According to r²SCAN, Fe₃Pt₁₂Zn (space group P4/mmm) has an E above hull of 0.0 meV per atom, a cohesive energy per atom of 5.55 eV/atom, a density of states at the Fermi energy of 0.74 per eV per atom, a bare Sommerfeld coefficient of 27.8 mJ/(mol K²), a theoretical density of 18.21 g/cm3 and a formation energy with SOC of -0.301 eV/atom. At the r2SCAN+rVV10 level, Ag₇SnTe₆ (space group R3) shows an E above hull of 62 meV per atom, a cohesive energy per atom of 2.95 eV/atom, a density of states at the Fermi energy of 0.45 per eV per atom, a bare Sommerfeld coefficient of 14.8 mJ/(mol K²), a theoretical density of 7.42 g/cm3 and a formation energy with SOC of -0.051 eV/atom. At the r²SCAN level, Pd₈CuAl₂ (space group C2/m) shows an E above hull of 33 meV per atom, a cohesive energy per atom of 4.47 eV/atom, a density of states at the Fermi energy of 0.39 per eV per atom, a bare Sommerfeld coefficient of 10.2 mJ/(mol K²) and a theoretical density of 10.17 g/cm3. According to r²SCAN, ThIr3B2 (space group P6/mmm) has an E above hull of 23 meV per atom, a cohesive energy per atom of 7.36 eV/atom, a density of states at the Fermi energy of 0.31 per eV per atom, a bare Sommerfeld coefficient of 4.32 mJ/(mol K²), a theoretical density of 16.49 g/cm3 and a formation energy with SOC of -0.732 eV/atom. According to r2SCAN+rVV10, Pd2Te3 (space group R-3m) has an E above hull of 48 meV per atom, a cohesive energy per atom of 3.59 eV/atom, a density of states at the Fermi energy of 0.51 per eV per atom, a bare Sommerfeld coefficient of 6.05 mJ/(mol K²), a theoretical density of 8.56 g/cm3 and a formation energy with SOC of -0.305 eV/atom. According to r²SCAN, Sc₂AlSi₂ (space group C2/m) has an E above hull of 69 meV per atom, a cohesive energy per atom of 4.87 eV/atom, a density of states at the Fermi energy of 0.33 per eV per atom, a bare Sommerfeld coefficient of 3.90 mJ/(mol K²) and a theoretical density of 3.27 g/cm3. According to r²SCAN, Ca₃Au₇Sn₂Ge₂ (space group Imm2) has an E above hull of 11 meV per atom, a cohesive energy per atom of 3.72 eV/atom, a density of states at the Fermi energy of 0.34 per eV per atom, a bare Sommerfeld coefficient of 11.3 mJ/(mol K²), a theoretical density of 10.57 g/cm3 and a formation energy with SOC of -0.555 eV/atom. At the r²SCAN level, BaPdZnGa (space group R3m) shows an E above hull of 40 meV per atom, a cohesive energy per atom of 3.16 eV/atom, a density of states at the Fermi energy of 0.46 per eV per atom, a bare Sommerfeld coefficient of 4.36 mJ/(mol K²) and a theoretical density of 6.40 g/cm3. According to r²SCAN, Pd₂Pt₆Cu (space group P6̄m2) has an E above hull of 68 meV per atom, a cohesive energy per atom of 5.15 eV/atom, a density of states at the Fermi energy of 1.12 per eV per atom, a bare Sommerfeld coefficient of 23.67 mJ/(mol K²), a theoretical density of 17.77 g/cm3 and a formation energy with SOC of -0.018 eV/atom. According to r²SCAN, Sr₂Ga₂Sn₃ (space group Cmcm) has an E above hull of 116 meV per atom, a cohesive energy per atom of 3.16 eV/atom, a density of states at the Fermi energy of 0.43 per eV per atom, a bare Sommerfeld coefficient of 7.07 mJ/(mol K²), a theoretical density of 5.57 g/cm3 and a formation energy with SOC of -0.444 eV/atom. At the r²SCAN level, CaZnAl3 (space group I-4m2) shows an E above hull of 60 meV per atom, a cohesive energy per atom of 3.12 eV/atom, a density of states at the Fermi energy of 0.19 per eV per atom, a bare Sommerfeld coefficient of 2.25 mJ/(mol K²) and a theoretical density of 3.07 g/cm3. According to r2SCAN+rVV10, TlSn₂Te₃ (space group Immm) has an E above hull of 21 meV per atom, a cohesive energy per atom of 3.08 eV/atom, a density of states at the Fermi energy of 0.48 per eV per atom, a bare Sommerfeld coefficient of 6.84 mJ/(mol K²), a theoretical density of 7.17 g/cm3 and a formation energy with SOC of -0.264 eV/atom. According to r²SCAN, LaPd₅Ga₇ (space group Imm2) has an E above hull of 109 meV per atom, a cohesive energy per atom of 4.02 eV/atom, a density of states at the Fermi energy of 0.37 per eV per atom, a bare Sommerfeld coefficient of 11.4 mJ/(mol K²) and a theoretical density of 8.83 g/cm3. At the r2SCAN+rVV10 level, Ag₃AsSe₄ (space group I4̄2m) shows an E above hull of 58 meV per atom, a cohesive energy per atom of 2.99 eV/atom, a density of states at the Fermi energy of 0.003 per eV per atom, a bare Sommerfeld coefficient of 0.056 mJ/(mol K²) and a theoretical density of 5.78 g/cm3. At the r2SCAN+U+rVV10 level, Cs2Cu3PaCl12 (space group R-3m) shows an E above hull of 78 meV per atom, a density of states at the Fermi energy of 0.09 per eV per atom, a bare Sommerfeld coefficient of 4.0 mJ/(mol K²), a theoretical density of 3.32 g/cm3 and a formation energy with SOC of -1.520 eV/atom. At the r²SCAN level, CrZn₇ (space group Fm3̄m) shows an E above hull of 41 meV per atom, a cohesive energy per atom of 1.73 eV/atom, a density of states at the Fermi energy of 0.28 per eV per atom, a bare Sommerfeld coefficient of 5.36 mJ/(mol K²) and a theoretical density of 7.48 g/cm3. At the r2SCAN+rVV10 level, La₆SnSe₃S₂ (space group C2/m) shows an E above hull of 37 meV per atom, a cohesive energy per atom of 5.68 eV/atom, a density of states at the Fermi energy of 0.44 per eV per atom, a bare Sommerfeld coefficient of 12.5 mJ/(mol K²), a theoretical density of 6.09 g/cm3 and a formation energy with SOC of -2.091 eV/atom. At the r²SCAN level, ScZrC (space group P2₁/c) shows an E above hull of 50 meV per atom, a cohesive energy per atom of 6.42 eV/atom, a density of states at the Fermi energy of 0.68 per eV per atom, a bare Sommerfeld coefficient of 4.80 mJ/(mol K²) and a theoretical density of 4.70 g/cm3. According to r²SCAN, YSc₂Mg (space group Immm) has an E above hull of 69 meV per atom, a cohesive energy per atom of 3.46 eV/atom, a density of states at the Fermi energy of 1.29 per eV per atom, a bare Sommerfeld coefficient of 12.16 mJ/(mol K²) and a theoretical density of 3.20 g/cm3. According to r²SCAN, MgAuAs (space group F4̄3m) has an E above hull of 43 meV per atom, a cohesive energy per atom of 3.11 eV/atom, a density of states at the Fermi energy of 0.11 per eV per atom, a bare Sommerfeld coefficient of 0.81 mJ/(mol K²), a theoretical density of 8.17 g/cm3 and a formation energy with SOC of -0.461 eV/atom. At the r²SCAN level, Y2ZnGa (space group P4/mmm) shows an E above hull of 39 meV per atom, a cohesive energy per atom of 3.68 eV/atom, a density of states at the Fermi energy of 0.68 per eV per atom, a bare Sommerfeld coefficient of 6.40 mJ/(mol K²) and a theoretical density of 5.74 g/cm3. According to r2SCAN+rVV10, CuBi₂ (space group C2/m) has an E above hull of 137 meV per atom, a cohesive energy per atom of 2.94 eV/atom, a density of states at the Fermi energy of 0.39 per eV per atom, a bare Sommerfeld coefficient of 2.79 mJ/(mol K²), a theoretical density of 10.82 g/cm3 and a formation energy with SOC of 0.160 eV/atom. At the r²SCAN level, CoAuSn₂ (space group P3̄m1) shows an E above hull of 39 meV per atom, a cohesive energy per atom of 3.70 eV/atom, a density of states at the Fermi energy of 0.46 per eV per atom, a bare Sommerfeld coefficient of 4.36 mJ/(mol K²), a theoretical density of 10.57 g/cm3 and a formation energy with SOC of -0.041 eV/atom. According to r²SCAN, Y₃MgIr₃Zn₂ (space group Amm2) has an E above hull of 13 meV per atom, a cohesive energy per atom of 4.99 eV/atom, a density of states at the Fermi energy of 0.45 per eV per atom, a bare Sommerfeld coefficient of 9.54 mJ/(mol K²), a theoretical density of 9.51 g/cm3 and a formation energy with SOC of -0.700 eV/atom. At the r²SCAN level, LaY₂In₃ (space group P4/mmm) shows an E above hull of 15 meV per atom, a cohesive energy per atom of 3.85 eV/atom, a density of states at the Fermi energy of 0.49 per eV per atom, a bare Sommerfeld coefficient of 7.02 mJ/(mol K²) and a theoretical density of 6.56 g/cm3. According to r²SCAN, LaNi₂Ga₂ (space group I4/mmm) has an E above hull of 54 meV per atom, a cohesive energy per atom of 4.30 eV/atom, a density of states at the Fermi energy of 0.77 per eV per atom, a bare Sommerfeld coefficient of 9.05 mJ/(mol K²) and a theoretical density of 7.58 g/cm3. According to r2SCAN+rVV10, Sn₂TeSe₂ (space group Immm) has an E above hull of 79 meV per atom, a cohesive energy per atom of 3.27 eV/atom, a density of states at the Fermi energy of 0.35 per eV per atom, a bare Sommerfeld coefficient of 4.10 mJ/(mol K²), a theoretical density of 6.01 g/cm3 and a formation energy with SOC of -0.300 eV/atom. At the r²SCAN level, La₃Mg₃IrIn₂ (space group P6̄2m) shows an E above hull of 43 meV per atom, a cohesive energy per atom of 3.74 eV/atom, a density of states at the Fermi energy of 1.03 per eV per atom, a bare Sommerfeld coefficient of 21.87 mJ/(mol K²), a theoretical density of 6.24 g/cm3 and a formation energy with SOC of -0.534 eV/atom. At the r²SCAN level, PdAu₂Sn₆ (space group C2/m) shows an E above hull of 104 meV per atom, a cohesive energy per atom of 3.47 eV/atom, a density of states at the Fermi energy of 0.34 per eV per atom, a bare Sommerfeld coefficient of 7.20 mJ/(mol K²), a theoretical density of 8.58 g/cm3 and a formation energy with SOC of -0.078 eV/atom. According to r²SCAN, MgNi₇P₂ (space group I4/mmm) has an E above hull of 83 meV per atom, a cohesive energy per atom of 4.48 eV/atom, a density of states at the Fermi energy of 0.41 per eV per atom, a bare Sommerfeld coefficient of 9.7 mJ/(mol K²) and a theoretical density of 7.07 g/cm3. At the r2SCAN+rVV10 level, HgSnBi₂ (space group Pmmn) shows an E above hull of 95 meV per atom, a cohesive energy per atom of 2.23 eV/atom, a density of states at the Fermi energy of 0.43 per eV per atom, a bare Sommerfeld coefficient of 4.04 mJ/(mol K²), a theoretical density of 10.53 g/cm3 and a formation energy with SOC of 0.087 eV/atom. At the r²SCAN level, Zr₃Rh₂PdZn₂Al (space group Amm2) shows an E above hull of 6 meV per atom, a cohesive energy per atom of 5.04 eV/atom, a density of states at the Fermi energy of 0.74 per eV per atom, a bare Sommerfeld coefficient of 15.66 mJ/(mol K²) and a theoretical density of 8.06 g/cm3.